Calculated properties

| crystal | space group | method | remark | result |
|---|---|---|---|---|
| SbSeI | Pnma | r2SCAN | - | volume of the unit cell 406.6 Å³; number of atoms in the cell 12 |
| PdPt4 | C2/m | r2SCAN | - | unit cell volume (10 atoms) 152.4 Å³; volume per atom 15.24 Å³ |
| ordered PbZr0.5Ti0.5O3 | P4mm | PBEsol | - | volume of the unit cell (10 atoms) 135.4 Å³ |
| Au2HgSnTe4 | I-42m | HSE06 | - | volume of the conventional unit cell (Z = 2) 531.4 Å³ |
| PdAu2InBi | P3m1 | r2SCAN | - | volume of the unit cell 244.3 Å³; number of formula units Z 2 |
| CsLiO | Cmcm | MACE-MPA-0 (machine-learned potential) | doubtful: it relaxed to a cell whose proportions differ from the given one's by over 8% | unit cell volume 322.2 Å³; number of atoms in the cell 12; volume per atom 26.85 Å³ |
| SbNO | Cc | N12 | - | volume of the unit cell (12 atoms) 250.6 Å³ |
| HfSiO4 | P2 | PBEsol | - | volume of the conventional unit cell 278.3 Å³; number of formula units Z 3; volume per atom 15.46 Å³ |
| BaIn6Sn2 | P4/mmm | r2SCAN | - | cell volume V 265.9 Å³; number of formula units Z 1; volume per atom 29.55 Å³ |
| Cs2VOF5 | I4mm | r2SCAN | - | cell volume 362.5 Å³; number of atoms in the cell 18 |
| ZnGeP2 | P-4m2 | SevenNet-0 (machine-learned potential) | - | volume of the conventional unit cell (Z = 1) 81.90 Å³; volume per atom 20.48 Å³ |
| C10H9ClN2O4 | Pc | r2SCAN+rVV10 | - | unit cell volume 509.6 Å³; number of atoms in the cell 52 |